Calculations on Ta3Ni [P4/mmm] with r²SCAN+rVV10 yield a volume of the conventional unit cell of 64.01 Å³ and a number of atoms in the cell of 4.